Calculated properties

Q: What does r2SCAN give for Ta5Ge3B (space group P6_3/mcm, hexagonal)?
A: The states at the Fermi level per eV per atom of its element (Ta 5d) is 0.63, the states at the Fermi level per eV per atom of its element (Ge 4s) is 0.015, the states at the Fermi level per eV per atom of its element (Ge 4p) is 0.10 and the states at the Fermi level per eV per atom of its element (B 2p) is 0.14.

Task: estimate the r2SCAN+U result for InCr(BF4)2 (space group C2/m, monoclinic).
Answer: energy above hull 102 meV/atom and density 3.18 g/cm³

Q: What does r2SCAN give for MoMnSi (space group P-62m)?
A: The shear modulus is 112 GPa, the Young's modulus is 279 GPa, the Poisson ratio is 0.25, the density is 7.33 g/cm³, the hydrostatic bulk modulus is 185 GPa and the universal anisotropy index is 0.34.

Task: estimate the r2SCAN+U+rVV10 result for FeHBr4 (space group Cc).
Answer: net magnetic moment 0.00 μB per atom

Q: What does r2SCAN give for MgHf(SO4)3 (space group R3c, rhombohedral)?
A: The mean Bader basin volume (Mg) is 4.6 Å³, the mean Bader basin volume (Hf) is 10.0 Å³, the mean Bader basin volume (S) is 3.4 Å³ and the mean Bader basin volume (O) is 16.5 Å³.

Task: estimate the r2SCAN result for CuMnS2 (space group Pmma, orthorhombic).
Answer: calculated band gap 0.00 eV

Task: estimate the r2SCAN result for YFe4Sb12 (space group Im-3, cubic).
Answer: volume 22.6 Å³ per atom

Task: estimate the r2SCAN+rVV10 with HSE06 band edges result for the point defect F_Te in copper tantalum telluride (space group P-43m, cubic) (at the chemical potential limit most favorable to the defect) (remark: further charges may be stable).
Answer: formation energy with Fermi level at valence band top (charge +1) 1.42 eV, formation energy with Fermi level at valence band top (charge 0) 2.90 eV and formation energy with Fermi level at valence band top (charge -1) 4.31 eV

Q: What does r2SCAN give for K2BaCr2O8 (space group R-3m, rhombohedral)?
A: The electron density of states mass is 7.9 m_e, the effective density of conduction states at 300 K is 5.5e+20 per cm³, the distance to the next conduction band is 0.11 eV, the hole mass is 3.6 m_e, the hole density of states mass is 4.9 m_e and the effective density of valence states at 300 K is 2.7e+20 per cm³.

Task: estimate the r2SCAN result for C6H12N3OP (space group R3m, rhombohedral).
Answer: hole mass (harmonic mean over directions) 1.947 m_e

Task: estimate the rVV10 result for C10H16N4O4 (space group P21/c) (at 2 GPa) (remark: without LO-TO splitting).
Answer: highest zone-center phonon frequency 3133 cm⁻¹

Task: estimate the r2SCAN result for K3InI4 (space group I4/mmm, tetragonal) (under uniaxial strain of +3% in the [100] direction) (remark: without LO-TO splitting).
Answer: highest zone-center phonon frequency 112 cm⁻¹

Task: estimate the r2SCAN+rVV10 result for BaZnMnTe3 (space group Cmcm) (at 300 K).
Answer: median free path (heat carriers) 6.1 nm, median speed (heat carriers) 1.4 km/s and median lifetime (heat carriers) 4.5 ps

Q: What does r2SCAN give for calcium metavanadate (space group C2/m, monoclinic) (300 K)?
A: The lattice thermal conductivity (a) is 2.1 W/(m K), the lattice thermal conductivity (b) is 6.8 W/(m K) and the lattice thermal conductivity (c) is 3.6 W/(m K).

Task: estimate the r2SCAN result for Be2HfF8 (space group P4/nnc, tetragonal).
Answer: bulk modulus 55 GPa

Task: estimate the r2SCAN+rVV10 result for KDyS2(10-14) with a copper dialuminide (211) overlayer.
Answer: shortest distance across 2.34 Å and interface dipole 1.53 eV

Task: estimate the r2SCAN result for CaNi2P4 (space group Fddd, orthorhombic).
Answer: nearest neighbours (Ni–P) 2.19 Å and nearest neighbours (Ca–P) 3.06 Å

Task: estimate the r2SCAN result for the (001) surface plane of Bi4Nb2O11 (space group P-1, triclinic) (outermost layer half a layer of O, subsurface O).
Answer: calculated gap at face 2.68 eV

Q: What does r2SCAN+rVV10 give for C17H16N2 (space group I41)?
A: The mean Bader basin volume (C) is 10.5 Å³, the mean Bader basin volume (H) is 7.0 Å³ and the mean Bader basin volume (N) is 17.0 Å³.

Q: What does r2SCAN with HSE06 band edges give for the point defect Mg_Al in Al5C3N (space group P6_3/mmc, hexagonal) (4f (1/3, 2/3, z) with z = 0.05)?
A: The transition level above valence band (0/-1) is 0.08 eV and the transition level below conduction band (0/-1) is 2.23 eV.

Task: estimate the r2SCAN+U result for Mn5W(PO4)6 (space group P1, triclinic).
Answer: electrons per atom (filled shells, Mn 3d) 5.0, band centre from the valence band top (filled shells, Mn 3d) -3.41 eV, electrons per atom (filled shells, W 5d) 3.0, band centre from the valence band top (filled shells, W 5d) -7.28 eV, electrons per atom (filled shells, P 3p) 1.0 and band centre from the valence band top (filled shells, P 3p) -6.58 eV

Task: estimate the SevenNet-0 (machine-learned potential) result for Mg2TiVIr2Zn2 (space group Pmn2_1, orthorhombic) (SL with (m, n) = (2, 2)).
Answer: bulk modulus 123 GPa

Task: estimate the r2SCAN result for MnPd6Pt2 (space group C2/m).
Answer: net magnetic moment 0.00 μB per atom

Q: What does HSE06 give for Mg2SeBr2 (space group P-3m1, trigonal)?
A: The calculated least direct gap is 4.25 eV, the calculated band gap with spin-orbit coupling is 3.81 eV and the calculated least direct gap with spin-orbit coupling is 4.10 eV.